Holes in the valence band of calcium magnesium sulfide Ca4MgS5 (Immm) was studied in HSE06 + SOC, where its peak thermoelectric power factor per relaxation time at 300 K for a thermopower magnitude of 100 μV/K or more equals 7.9 ×10¹⁰ W/(m K² s).